DFT results

| Formula | Symmetry | Method | Remark | Total spin moment [μB per formula unit] |
|---|---|---|---|---|
| Pb1 S2 Se1 Sn2 | I4/mmm | r²SCAN+rVV10 | - | 0.00 |
| Cu2 Hf3 Zn1 | P4/mmm | PBEsol | another spin order may be lower | 0.74 |
| CeHBr2 | P63/mmc | r²SCAN+rVV10 | - | 0.00 |
| Ga2 Pb1 S6 Si1 | P1 | r²SCAN+rVV10 | - | 0.00 |
| Cr1 Cu1 Fr2 Se4 | Fddd | r²SCAN+rVV10 | - | 1.00 |
| HfVSe4 | P4/mmm | PBE+rVV10L | another spin order may be lower | 2.00 |
| pyrophanite (MnTiO₃) | - | r²SCAN+D4 | in its own antiferromagnetic order | 0.00 |
| Ba1 N2 O2 Th2 | R-3m | r2SCAN | - | 0.00 |
| Ga3 In1 N4 | Pmc2₁ | r2SCAN | - | 0.00 |
| Ga1 In3 P4 | Pm | HSE06 | - | 0.00 |
| Bi1 La1 O6 Ti1 | P312 | r²SCAN+rVV10 | - | 0.00 |
| ZnSb2 | Pna21 | r2SCAN | - | 0.00 |
| Mn16TeSe15 | I-43m | HSE06 | - | 0.00 |
| Bi4 Se5 Te1 | P2/m | r²SCAN+rVV10 | - | 0.00 |
| Al1 Co2 Fe2 | R-3m | r2SCAN | - | 8.5 |
| Ca1 Li2 O4 Si1 | I-42m | r2SCAN | - | 0.00 |
| Au3 Ni2 Sr1 | P6/mmm | LDA | - | 0.00 |
| Co1 Mo1 Nb2 | P4/mmm | SCAN+rVV10 | - | 1.39 |
| CeVO4 | I41/amd | vdW-DF3-opt2 | - | 1.00 |
| Cr2 N6 Th3 | I4/mmm | r2SCAN | - | 0.00 |
| Ag2 Ni1 O2 Se2 Sr2 | I4/mmm | r2SCAN | - | 0.00 |
| As3 K2 | Fmmm | PBE | - | 0.00 |
| TiTaCo3Ir | R3m | WC | another spin order may be lower | 0.84 |
| Na1 O9 W3 | P-3m1 | r2SCAN | - | 0.00 |
| Ca1 Fe1 Zn1 | Pmc2₁ | PBE | - | 0.00 |
| Cu1 Ti2 Zn3 | Fmmm | r2SCAN | - | 1.83 |
| Mn₂AlB₂ MAB phase | Cmmm | MVS | other calculations of this phase find no net moment | 4.43 |
| CaYPd6 | P63/mmc | r2SCAN | - | 0.00 |
| YRh2Sn | I4/mmm | r2SCAN | - | 0.00 |
| Co2 Mn1 Pd1 | P4mm | vdW-DF-cx | another spin order may be lower | 7.23 |
| SrBC2 | P21/c | r²SCAN+rVV10 | - | 0.00 |
| CaAuSi | P63/mmc | r2SCAN | - | 0.30 |